Simulation summary

* MnRuAs(10-10) surface (space group P-62m), terminated by Mn over As: r²SCAN moment within spheres of topmost atoms (Mn) 4.02 μB
* CoPd2Pt2(001) surface (space group I4/mmm), terminated by Pd over Pt: r²SCAN moment within spheres of topmost atoms (Pt) 0.37 μB, moment within spheres of topmost atoms (Co) 2.27 μB
* CuNiO2(100) surface (space group C2/m), terminated by O over CuNi: r2SCAN+U moment within spheres of topmost atoms (Cu) 0.61 μB, moment within spheres of topmost atoms (Ni) 1.61 μB
* Cu9O2(PO4)4(OH)2(001) surface (space group P-1), terminated by O (out of CuO) over CuO, P (out of OP), a half-occupied layer of O, a half-occupied layer of O, O (out of OP), H, Cu, Cu (out of CuO) and O: r²SCAN moment within spheres of topmost atoms (Cu) 0.58 μB